Computed values

At the r²SCAN level, LaScHfO5 (Cc) shows a net moment of 0.00 μB/formula unit.
At the vdW-DF-cx level, cubic Sr2NiWO6 (Fm-3m) (remark: other calculations of this phase find no net moment) shows a net moment of 2.0 μB/formula unit.
According to GGA-PBE, RbAu2 (Fd-3m) has a net moment of 0.00 μB/formula unit.
At the r²SCAN level, ScNbO4 (I-4m2) shows a net moment of 0.00 μB/formula unit.